| crystal | symmetry | system | theory | result |
|---|---|---|---|---|
| Mg₃HgSe₄ (magnesium mercury selenide) | P4̄3m | (100) slab, outermost layer Mg (out of MgHg), subsurface 2 Se, from the bulk band edges | HSE | surface ionization potential (IP) 6.15 eV |
| Co₄Al₃Si (cobalt aluminum silicide) | P4/mmm | - | GGA-PBEsol | vt (polycrystal) 4.076 km s⁻¹; Debye characteristic temperature from elastic data 606.7 K |
| Ca3AgC | P-1 | - | r²SCAN | DOS at the Fermi level 0.69 per eV per atom |
| Ho3Ga5O12 | Ia-3d | - | r²SCAN | one-dimensional r.m.s. amplitude of vibration of holmium atoms at 0 K 0.030 Å; one-dimensional r.m.s. amplitude of vibration of gallium atoms at 0 K 0.035 Å; one-dimensional r.m.s. amplitude of vibration of oxygen atoms at 0 K 0.052 Å |
| LaMg₃As₃ (lanthanum magnesium arsenide) | P6₃/mmc | - | HSE06 + SOC | a-axis Seebeck coefficient αa (undoped, T = 600 K) -674 μV K⁻¹; a-axis Seebeck coefficient αa (undoped, T = 900 K) -480 μV K⁻¹ |
| C10H18N2O6 | P21 | - | r²SCAN+rVV10 | cell volume per atom 8.1 Å³/atom |
| CeTc₄P₂ (cerium technetium phosphide) | Cmmm | - | r²SCAN | closest Tc–P contact distance 2.41 Å; closest Ce–P contact distance 3.11 Å |
| Rb₂Tl₃GaBr₆ (rubidium thallium gallium bromide) | C2/m | - | r²SCAN+rVV10 | conduction-band effective mass 0.50 m₀ |